Simulation summary

At the r2SCAN level, the (120) surface of CdZnO2 (Pmc21) shows a surface energy γ of 0.90 J/m2.

At the HSE06+SOC level, electrons in monoclinic CuGaOS (P2<sub>1</sub>/c, no. 14) shows a highest power factor normalised by the relaxation time at 300 K of 1.9 ×10¹⁰ W/(m K² s), a highest power factor normalised by the relaxation time at 600 K of 5.4 ×10¹⁰ W/(m K² s) and a highest power factor normalised by the relaxation time at 900 K of 9.7 ×10¹⁰ W/(m K² s).

According to SevenNet-l3i5 (machine-learned potential), YSc2GaO (P4/mmm) has a B<sub>0</sub> of 120 GPa.

According to r2SCAN, CsSm(SeO3)2 (C2/c) has an electron DOS effective mass of 5.2 m_e, an effective density of states in the conduction band at 300 K of 2.9e+20 per cm³, a CB1–CB2 separation of 0.10 eV, an effective mass of a hole (m*<sub>h</sub>) of 3.5 m_e, a hole DOS effective mass of 5.4 m_e and a N<sub>v</sub> at 300 K of 3.2e+20 per cm³.

At the r2SCAN with HSE06 band edges level, an Os<sub>3</sub>Ag/a-Al<sub>2</sub>O<sub>3</sub> stack (remark: a learned potential made the glass; doubtful) shows a p-type Schottky barrier height of 4.189 eV.

At the r2SCAN level, orthorhombic Ca-Pt-Zn compound Ca<sub>3</sub>Pt<sub>2</sub>Zn (Pnma, no. 62) shows an orbital-resolved DOS at E<sub>F</sub> for Ca 3d (eV⁻¹ per Ca atom) of 0.28, an orbital-resolved DOS at E<sub>F</sub> for Pt 5d (eV⁻¹ per Pt atom) of 0.11 and an orbital-resolved DOS at E<sub>F</sub> for Zn 3d (eV⁻¹ per Zn atom) of 0.008.

At the r2SCAN+rVV10 level, Im-3m Ta(100) on C2/c Bi2Ti4O11(100) shows a shortest distance across the interface of 1.93 angstrom and an interface dipole potential step ΔV of -0.0201 eV.

According to r2SCAN, tetragonal Rh-Zn-In-Ga compound Rh<sub>4</sub>Zn<sub>2</sub>InGa (P4/mmm, no. 123) has a Rh 4d PDOS per atom integrated over occupied states of 8.6, a band center ε_4d − E<sub>F</sub> of occupied Rh states of -2.24 eV, a Zn 3d PDOS per atom integrated over occupied states of 10, a band center ε_3d − E<sub>F</sub> of occupied Zn states of -7.05 eV, an In 5s PDOS per atom integrated over occupied states of 1.1 and a band center ε_5s − E<sub>F</sub> of occupied In states of -6.63 eV.

According to r2SCAN, rhombohedral ZnSiF<sub>6</sub> (R-3, no. 148) (at 600 K) has a κ<sub>L</sub> along a in a single 100 nm grain of 2.1 W/(m·K), an intragrain lattice thermal conductivity along b for a grain size of 100 nm of 2.1 W/(m·K) and an intragranular κ<sub>lat</sub> along the c axis (grain size 100 nm) of 2.6 W/(m·K).

At the r2SCAN+rVV10 level, Cd2SiTe2Se2 (C2) shows a shear modulus μ of 17 GPa and a Young's modulus of 44 GPa.

At the r2SCAN with HSE06 band edges level, N_O in BaZnTe₂O₇ (Ama2, no. 40) (site 4b at 0.25 0.48 0.97) shows a (2+/+) level relative to the valence band maximum of 0.79 eV, a (2+/+) level's depth below the conduction band minimum of 2.78 eV, a (+/0) level relative to the valence band maximum of 1.46 eV, a (+/0) level's depth below the conduction band minimum of 2.11 eV, a (0/−) level relative to the valence band maximum of 1.87 eV and a (0/−) level's depth below the conduction band minimum of 1.70 eV.

According to r2SCAN, Ba2Fe2Ge2N (C2/m) has a Fe–N nearest-neighbor distance of 1.80 angstrom, a Fe–Ge nearest-neighbor distance of 2.42 angstrom and a Ba–N nearest-neighbor distance of 2.92 angstrom.